Computed values

Crystal	Symmetry	Case	Theory	Result
H₄Na₄S₃Te	P1, triclinic	-	r2SCAN	lowest optical phonon at the zone centre (negative if imaginary) 46.04 cm⁻¹; mean electronic relative permittivity 4.408; long-wavelength refractive index (mean over directions) 2.099
Ba₂La₄O₇S	R3m, rhombohedral	(0001) plane strained biaxially by +1.5%	r2SCAN	lowest optical phonon at the zone centre (negative if imaginary) 51.94 cm⁻¹
Al₃Bi₂GaP₂	R3m, rhombohedral	(0001) plane strained biaxially by +1.5%	SG4	lowest optical phonon at the zone centre (negative if imaginary) 23.74 cm⁻¹
BaF₄Pb	P4/mmm, tetragonal	-	PET-MAD-S 1.6 (machine-learned potential)	lowest optical phonon at the zone centre (negative if imaginary) 44.69 cm⁻¹
Ba₃GaO	Pm-3m, cubic	-	PBEsol	lowest optical phonon at the zone centre (negative if imaginary) 13.98 cm⁻¹
Hf₆NiSb₂	P-62m, hexagonal	-	PBEsol	lowest optical phonon at the zone centre (negative if imaginary) 85.47 cm⁻¹
Ba₂H₇Re	Cm, monoclinic	(001) plane strained biaxially by -0.8%	PBEsol	lowest optical phonon at the zone centre (negative if imaginary) 68.08 cm⁻¹; mean electronic relative permittivity 4.712; long-wavelength refractive index (mean over directions) 2.171
Fe₂InMoN	P4/mmm, tetragonal	-	r2SCAN	lowest optical phonon at the zone centre (negative if imaginary) 111.9 cm⁻¹